With r²SCAN, we obtain for orthorhombic LaRhCu₂ [Pmmn, no. 59] a stiffness matrix element C44 of 33.2 GPa, a stiffness matrix element C55 of 26.2 GPa and a stiffness matrix element C66 of 44.0 GPa.
Calculations on Ag4Br2I5Cl [Cm] with r²SCAN+D3(BJ) yield a DOS near EF (about ±0.4 eV) of 0.499 states/eV per atom, a highest phonon frequency at q = 0 for the cell used in the calculation of 224.1 cm^-1 and an alloy formation enthalpy from the Pm parent compounds Ag₂BrCl₃ and Ag₂BrI₃ of -5.893 meV per atom.
Calculations on rhombohedral La₃P₂ [R-3m, no. 166] with r²SCAN+rVV10 yield a lanthanum 5d occupation number per atom of 2.1, a lanthanum 4f occupation number per atom of 0.1, a normalized first moment of the occupied La 4f projected density of states about EF of -1.88 eV, a phosphorus 3p occupation number per atom of 3.8 and a normalized first moment of the occupied P 3p projected density of states about EF of -2.42 eV.
With r²SCAN, we obtain for monoclinic AgSc(SO₄)₂ [C2/m, no. 12] an energy offset between the first and second valence bands of 0.46 eV.